Formula; Space group; Case; Method; Result
Mo2Ga2C; No. 194; (10-10) surface plane, Ga (out of MoGa) termination above Mo (out of MoGa) and C; DFT-r2SCAN; outward relaxation of surface Ga atoms relative to the slab center -0.13 angstrom
Dy2O2(CN2); No. 164; (01-11) surface plane, O termination above N; DFT-r2SCAN; outward relaxation of surface O atoms relative to the slab center -0.04 angstrom
Ni3Te2Se4; No. 12; (1 0 0) surface plane, Te termination above Ni; DFT-r2SCAN; outward relaxation of surface Te atoms relative to the slab center -0.07 angstrom
CoPd2Pt; No. 99; (1 0 0) surface plane, half a plane of CoPd termination above PdPt; DFT-r2SCAN; "outward relaxation of surface Co atoms relative to the slab center -0.31 angstrom; outward relaxation of surface Pd atoms relative to the slab center -0.13 angstrom"
Mo3Al8; No. 12; (1 1 3) surface plane, Mo termination above MoAl8; DFT-r2SCAN; outward relaxation of surface Mo atoms relative to the slab center -0.58 angstrom
PtSe2; No. 166; (0001) surface plane, Se termination above Pt, Se and Se; r2SCAN+rVV10; outward relaxation of surface Se atoms relative to the slab center 0.03 angstrom
LaSiAs3; Pna21; (010) surface, ending in As over Si2As; DFT-r2SCAN; outward relaxation of surface As atoms relative to the slab center 0.18 angstrom
Li3Ba2NbN4; No. 15; (0 0 1) surface plane, Li termination above BaN; DFT-r2SCAN; outward relaxation of surface Li atoms relative to the slab center -0.24 angstrom
TiPo; No. 194; (0001) surface plane, half a plane of Po termination above Ti; DFT-r2SCAN; outward relaxation of surface Po atoms relative to the slab center -0.43 angstrom
Mg3Cu2Zn2P4; No. 164; (0001) surface plane, Zn termination above P; DFT-r2SCAN; outward relaxation of surface Zn atoms relative to the slab center -0.27 angstrom
Y5Al; P4/mmm; (101) surface, ending in Y over Y and YAl; DFT-r2SCAN; outward relaxation of surface Y atoms relative to the slab center -0.21 angstrom
BaAuGa; No. 198; (1 0 0) surface plane, Ga termination above Ba; DFT-r2SCAN; outward relaxation of surface Ga atoms relative to the slab center -0.05 angstrom
Ba3Sn2; No. 96; (1 0 5) surface plane, BaSn termination above Ba2Sn; DFT-r2SCAN; "outward relaxation of surface Sn atoms relative to the slab center -0.37 angstrom; outward relaxation of surface Ba atoms relative to the slab center 0.12 angstrom"
TiWN2; No. 123; (1 0 0) surface plane, half a plane of WN termination above TiN; DFT-r2SCAN; "outward relaxation of surface W atoms relative to the slab center -0.41 angstrom; outward relaxation of surface N atoms relative to the slab center -0.15 angstrom"
Magnéli phase V5O9; P-1; (10-1) surface, ending in O over O, O, O, 2 V and O; DFT-r2SCAN; outward relaxation of surface O atoms relative to the slab center 0.00 angstrom
MgIr3Si7; No. 167; (10-11) surface plane, half a plane of IrSi termination above Si, Si, IrSi and Mg; DFT-r2SCAN; "outward relaxation of surface Ir atoms relative to the slab center -0.45 angstrom; outward relaxation of surface Si atoms relative to the slab center -0.03 angstrom"